CaHfZn2 (P4/mmm, tetragonal); r2SCAN meta-GGA; ρλ along the worst axis 45.4 ×10⁻¹⁶ Ω m²
C13H12N2O4S2 (P-1); r2SCAN+rVV10; electron effective mass m* 26.00 m0
vivianite-type Mg3(PO4)2·8H2O; r2SCAN+rVV10; K/G 1.56; longitudinal sound velocity 6.43 km s⁻¹; transverse speed of sound 3.78 km s⁻¹; mean sound velocity v_m 4.19 km s⁻¹; Debye characteristic temperature 628 K; minimum lattice thermal conductivity 2.0 W m-1 K-1
HfZr2NbN (P4/mmm, tetragonal); r2SCAN meta-GGA; σ_abs/V for a small spherical nanoparticle in water at λ = 400–700 nm 15 μm²/μm³; σ_abs/V for a small spherical nanoparticle in water at λ = 700–1350 nm 4.3 μm²/μm³